First-principles data

crystal; space group; case; theory; remark; result
Cs3Pr2HoSe6; #12; -; r2SCAN+rVV10; 4f levels left out; "formation energy relative to the convex hull 7 meV per atom; ρ 5.42 g/cm³"
Sr2IrZn; R3m; La substituting for Sr (site 1 of 2), 1 in 14; hybrid DFT (HSE06); doubtful: it includes the strain energy of another functional's geometry; energy of substitution -0.61 eV
SrPdAuAsSb; #129; -; DFT (r2SCAN); -; cell volume per atom 22.9 Å^3/atom
1T-TaSe2; -; uniaxially strained by -1% along [1-100]; HSE06+D3(BJ); without LO-TO splitting; highest-frequency Γ mode without LO–TO splitting 290 1/cm
ScFeZn; Imma; -; DFT (r2SCAN); metallic, and in good metals electrons carry most of the heat; "bulk/shear modulus ratio 1.93; speed of longitudinal sound waves 5.26 km/s; shear sound velocity 2.92 km/s; vm 3.25 km/s; θD 386 K; glass limit of κ_lat 0.99 W/mK"
trigonal Te(10-10) with an orthorhombic Ba3P4(100) overlayer; -; -; r2SCAN+rVV10 with HSE06 band edges; -; "VBO (film − the substrate) -0.219 eV; CBO (film − the substrate) 0.439 eV"
KNaAgF6; C2; -; DFT (r2SCAN); -; electron effective mass along an axis tilted 6 degrees from [101] 18 m_0
LaAm4N5; #87; -; hybrid DFT (HSE06); -; calculated energy gap for one spin direction 1.63 eV